First-principles data

4H-silicon carbide [P6_3mc, #186], La_Si defect, Wyckoff site 2a, x = 0, y = 0, z = 0
functional: r2SCAN with HSE06 band edges
spectral width of the emission at T = 300 K (e⁻ capture, initial q = 0): 0.44 eV

La3Co7B2 [C2/m]
functional: DFT-r2SCAN
average volume per atom: 14.2 Å³ per atom

SnZnTi2 [I4/mmm, #139]
functional: r2SCAN+D3(BJ)
average volume per atom: 16.7 Å³ per atom

scheelite-type CaZnF4(001)/anosovite-type Ta3N5(110)
functional: r2SCAN+rVV10
interfacial work of separation: 1.12 J/m²
shortest interatomic distance across the interface: 1.91 Å
interface dipole potential: -0.52 eV

orthorhombic ScGe(001)/wurtzite-derived Zn2PN3(100)
functional: r2SCAN+rVV10
shortest interatomic distance across the interface: 2.10 Å
interface dipole potential: -0.271 eV

TaBaF7 [Pa-3, #205], V_F defect, 24d site (0.1, 0.13, 0.77), growth conditions most favorable to the defect
functional: r2SCAN with HSE06 band edges
formation energy at the VBM for charge state +1: -5.60 eV
formation energy at the VBM for charge state 0: 1.04 eV

silver indium tungstate (AgInW2O8) [P2/c, #13]
functional: DFT-r2SCAN
average on-site IFC (Ag): 55 N/m
average on-site IFC (In): 245 N/m
average on-site IFC (W): 741 N/m
average on-site IFC (O): 254 N/m

L12 yttrium trialuminide, p-type conduction
functional: r2SCAN with spin–orbit coupling
remark: The undoped crystal's own electrons and holes change the coefficient by 10 μV/K or more up to 10²¹ per cm³ at 300 K, up to 10²¹ at 600 K and up to 10²¹ at 900 K, and the second set's often at heavier doping and lower temperature too. Those values, of which some even have their sign reversed, hang on the overlap, and on giving electrons and holes the same relaxation time. r2SCAN can close a real gap. HSE06 gives these bands no gap
S at carrier concentration 1e+18 cm⁻³ and T = 300 K: 0 μV/K
S at carrier concentration 1e+19 cm⁻³ and T = 300 K: 0 μV/K
S at carrier concentration 1e+20 cm⁻³ and T = 300 K: 0 μV/K
S at carrier concentration 1e+21 cm⁻³ and T = 300 K: 0 μV/K

CdAl4As4S [R3m]
functional: DFT-PBEsol
θD from the mean sound velocity: 343.5 K

C26H42Cl4N4O [P1]
functional: r2SCAN+rVV10
hull distance: 144 meV atom⁻¹
cohesive energy Ec: 4.45 eV/atom
density ρ: 1.39 g/cc

V2BaNa2O7 [R32, #155]
functional: r2SCAN shifted to the HSE06 gap
index of refraction at 589 nm for light polarized perpendicular to the c-axis: 1.76
refractive index nc at 589 nm: 1.71

IrSnTe4 [C2/m, #12]
functional: r2SCAN+rVV10
work function of the layer: 5.24 eV
layer thickness d (between outermost atomic centres): 3.38 Å
basal spacing of the crystal: 5.66 Å
shortest interatomic distance between layers: 3.39 Å